[r²SCAN] MgPt4CuAl2 in R-3m: unit cell volume (hexagonal axes, Z = 3) = 342.2 Å³
[r²SCAN] Tl4SrZn3F12 in Im-3m: conventional cell volume (40 atoms) = 619.6 Å³
[PET-OMat-S (machine-learned potential)] Ni6CuIn5 in Pmm2: volume of the conventional unit cell (Z = 1) = 201.6 Å³, volume per atom = 16.80 Å³
[LDA] CaTl2Bi2 in P63/mmc: unit cell volume (Z = 2) = 341.8 Å³